| compound | symmetry | system | functional | specific surface energy [J/m²] |
|---|---|---|---|---|
| MgIrO4 | P2/c | (110) surface | DFT-r2SCAN | 0.92 |
| yttrium ruthenium phosphide (YRu₄P₂) | P4₂/mnm | (001) surface, 7.5 Å film | PET-MAD-S 1.6 (machine-learned potential) | 2.35 |